formula  symmetry  functional  result
Li2CdGeO4  Pmn21  r2SCAN  ε$_{inf}$ 3.29; lowest optical phonon frequency at Γ 72 cm^-1; ω$_{max}$(Γ) with LO–TO splitting 802 cm^-1; dielectric factor 1/ε∞ − 1/ε0 in the Fröhlich coupling 0.16484
tetragonal RuIr$_2$Ge$_7$  I4/mmm  r2SCAN  theoretical density 10.06 g/cm^3; energy above the convex hull of competing phases 15 meV per atom; crystal binding energy relative to isolated atoms 5.00 eV/atom; D(E$_F$) 0.28 per eV per atom